DFT results

Compound	Symmetry	Functional	Result
SiC	P42/mnm	PET-OMAD-S (machine-learned potential)	cell volume V 86.32 Å³; number of atoms in the cell 8
zinc-blende BN	-	SevenNet-0 (machine-learned potential)	cell volume V 47.42 Å³; number of formula units Z 4
lanthanum ruthenium nickel arsenide (LaRuNiAs2)	P4/nmm, no. 129	PET-OMat-S (machine-learned potential)	cell volume V 178.1 Å³; number of atoms in the cell 10
calcium bismuth oxide (CaBi2O5)	Pbca, no. 61	r2SCAN	cell volume V 983.0 Å³; number of formula units Z 8
AlGaO3	R32	LDA	cell volume V (hexagonal axes, Z = 6) 271.7 Å³
calcium platinum copper arsenide (Ca2Pt4CuAs3)	P-4m2, no. 115	r2SCAN	cell volume V 186.1 Å³; number of atoms in the cell 10; volume per atom 18.61 Å³
Zr7NbNi4Pd4Sn8	Imm2, no. 44	r2SCAN	cell volume V 963.4 Å³; number of formula units Z 2; volume per atom 20.07 Å³
Li6Sb2SeS5	P1, no. 1	PET-OMat-S (machine-learned potential)	cell volume V 297.0 Å³; number of formula units Z 1
magnesium cadmium zinc sulfide (MgCdZn2S4)	Pm, no. 6	PBEsol	cell volume V 170.7 Å³; number of formula units Z 1
Pa4S7O	P-43m, no. 215	MACE-MPA-0 (machine-learned potential)	cell volume V 262.7 Å³; number of atoms in the cell 12
W2SeTe3	P3m1	rev-vdW-DF2	cell volume V (6 atoms) 149.7 Å³
auricupride (AuCu3)	-	LDA	cell volume V 49.60 Å³; number of atoms in the cell 4